Simulation summary

Calculations on ordered SbTe0.5S2.5 in Cmcm with r2SCAN+rVV10 yield a hole density-of-states effective mass of 1.4 m0, an effective valence band density of states (300 K) of 4.2e+19 cm^-3 and a ΔE(VB1–VB2) of 0.00 eV.
Calculations on RbGe2Cl5 in Cmcm with r2SCAN+rVV10 yield a hole density-of-states effective mass of 3.2 m0, an effective valence band density of states (300 K) of 1.4e+20 cm^-3 and a ΔE(VB1–VB2) of 0.00 eV.
Calculations on O8P2W in C2/m with r2SCAN+rVV10 yield a hole density-of-states effective mass of 13 m0, an effective valence band density of states (300 K) of 1.2e+21 cm^-3 and a ΔE(VB1–VB2) of 0.26 eV.
Calculations on O3PdS in P21/m with r2SCAN+rVV10 yield a hole density-of-states effective mass of 3.7 m0, an effective valence band density of states (300 K) of 1.8e+20 cm^-3 and a ΔE(VB1–VB2) of 0.33 eV.
Calculations on C12H10MgO5S in C2/c with r2SCAN+rVV10 yield a hole density-of-states effective mass of 4.4 m0, an effective valence band density of states (300 K) of 2.3e+20 cm^-3 and a ΔE(VB1–VB2) of 0.03 eV.
With r2SCAN+rVV10, we obtain for AuBr6Tl in P-1 a hole density-of-states effective mass of 5.9 m0, an effective valence band density of states (300 K) of 3.6e+20 cm^-3 and a ΔE(VB1–VB2) of 0.03 eV.
With HSE06, we obtain for brownmillerite-type AlCa2MnO5 a hole density-of-states effective mass of 1.1 m0 and an effective valence band density of states (300 K) of 2.9e+19 cm^-3.
Calculations on MnIF in P21/c with r2SCAN+U+rVV10 yield a hole density-of-states effective mass of 9.2 m0, an effective valence band density of states (300 K) of 7e+20 cm^-3 and an E(VB) − E(VB−1) in the spin channel of the valence-band maximum of 0.00 eV.
With r2SCAN+rVV10, we obtain for F6SnZr in P2/c a hole density-of-states effective mass of 1.7 m0, an effective valence band density of states (300 K) of 5.3e+19 cm^-3 and a ΔE(VB1–VB2) of 0.43 eV.